Simulation summary

crystal  functional  electron barrier from the lower sheet into the upper [eV]
1L-SiH/1L-PdSe2  r²SCAN+rVV10 with HSE06 band edges  1.063